Simulation summary

formula & symmetry & system & method & remark & substitution energy [eV] \\
\hline
GaAlAsSb & P3m1 & Ge substituting for Sb, under -2% of biaxial strain in the (0001) plane (on the ordered crystal's own axes), 1 in 9 & DFT (PBE) & doubtful: it includes the strain energy of another functional's geometry & -0.28 \\
cubic CsRbAgSbCl6 & F-43m, no. 216 & Ge_Sb defect, 1/4 substitution & r2SCAN meta-GGA & doubtful & 0.43 \\
Ca2CuO2Br2 & - & Te_Br defect in a sheet, 1/8 substitution & PET-OMat-S (machine-learned potential) & - & 2.62 \\
arsenic tritelluride & - & Si_As defect (6-fold site) in a sheet, 1/12 substitution & DFT (PBEsol) & doubtful & 0.14 \\
orthorhombic Ba5Sn3 & Fmmm, no. 69 & As_Sn defect (8-fold site), 1/12 substitution & DFT (PBE) & doubtful: it includes the strain energy of another functional's geometry & -0.68 \\
cubic gold(I) sulfide & Pn-3m, no. 224 & Bi_S defect, 1/8 substitution & DFT (PBE) & - & 2.58 \\
triclinic ordered In0.5Ga0.5Sb & P1, no. 1 & Te_Sb defect (next to 2 Ga and 2 In), 1/18 substitution & DFT (PBE) & doubtful: it includes the strain energy of another functional's geometry & -0.31 \\
orthorhombic MgCdZn2O4 & Pmm2, no. 25 & Ga_Cd defect, doped at 1 in 4, biaxially strained by -3% in the (100) plane (tetragonal {100}) & DFT-LDA & - & -1.94 \\
tetragonal ordered W0.5Mo0.5O3 & P4cc, no. 103 & P_O defect (next to 1 W), 1/24 substitution & rSCAN & doubtful: it includes the strain energy of another functional's geometry & 5.78 \\
orthorhombic silver sulphide & Cmcm, no. 63 & Cl_S defect, doped at 1 in 8, biaxially strained by -2.4% in the (001) plane & PET-OMat-S (machine-learned potential) & - & 0.15 \\
trigonal VTaNbC3 & P3m1, no. 156 & Ti_Nb defect, 1/4 substitution & rVV10 & doubtful: it includes the strain energy of another functional's geometry & -1.17 \\
hexagonal ZrBeSi & P6_3/mmc, no. 194 & Ge_Si defect, 1/8 substitution & DFT (PBEsol) & - & 0.23 \\
Hf2ZrTa3N6 & P3m1 & S substituting for N (site 6 of 6), 1 in 24 & r2SCAN+rVV10 & - & 3.23 \\
Ba3P & P-31m & K substituting for Ba, 1 in 18 & BLYP & doubtful: it includes the strain energy of another functional's geometry & 0.28 \\
tetragonal germania & - & N_O defect, 1/16 substitution & BLYP & doubtful: it includes the strain energy of another functional's geometry & 4.35 \\
HfZrO4 & Pc & Y substituting for Zr, 1 in 4 & DFT (PBEsol) & - & 2.40 \\